Q: What does DFT-r2SCAN give for the CdSe (0001)/Cd interface?
A: The interface energy is 0.32 J m⁻².